With r2SCAN with HSE06 band edges, we obtain for a promethium-for-yttrium substitution in YCuW2O8 (P-1) (defect formation energy minimized over growth conditions) an energy of formation for net charge 0 with the electron chemical potential at the VBM of 0.17 eV.

With LDA, we obtain for Ba2RuSnO6 (P4/mmm) a volume of 13 Å³ per atom.

With the RPA on formation and cohesion (on r2SCAN's orbitals), we obtain for Ca2Cu6As5 (I4/mmm) an E_coh (RPA) of 3.24 eV/atom.

With r2SCAN+rVV10, we obtain for P63/mmc Ti2InN(0001) on Pm-3m LaAlO3(110) a minimum interfacial distance of 2.08 Å and an interface dipole potential step ΔV of 1.95 eV.

With r²SCAN, we obtain for the amorphous SiO2/HfO2 interface modified by a layer of aluminum oxide (remark: a learned potential made the glass) an added thickness of 1.96 Å and an energy relative to the crystalline oxide, normalised per cation of 0.407 eV.

With r2SCAN+rVV10, we obtain for La3Y3ScSe8 (R-3m) a principal EFG component Vzz at the La site of -2.56 ×10²¹ V/m², a lanthanum electric field gradient (EFG) asymmetry parameter of 0.44, an absolute value of the nuclear quadrupole coupling constant of lanthanum of 12.8 MHz, a highest La NQR frequency of 2.68 MHz, a principal EFG component Vzz at the Y site of 0.47 ×10²¹ V/m² and an yttrium electric field gradient (EFG) asymmetry parameter of 0.89.

With r²SCAN, we obtain for Na2ZrTeO6 (110) (P21/c) a surface ionization potential (IP) of 5.7 eV.

Calculations on Nb3W3Mn7 (01-15) (R3m) with r²SCAN yield a surface formation energy of 2.7 J/m².

Calculations on Fd-3m Ge(111) covered by I-42d SiO2(001) with r2SCAN+rVV10 yield a minimum interfacial distance of 1.80 Å.

With r2SCAN+rVV10, we obtain for RbCd2InCl6 (C2/c) an energy above the convex hull of 78 meV/atom, a cohesive energy Ec of 2.87 eV/atom and a D_calc of 3.67 g/cm³.

Calculations on Hf3Ru3As2P (P-62m) with r²SCAN yield an E_f of -1.0 eV/atom.

With r²SCAN, we obtain for NiRhSn (P4/nmm) a lightness (L*) of 78, a CIE 1976 a* coordinate of -1, a b* of 5 and a C*ab of 6.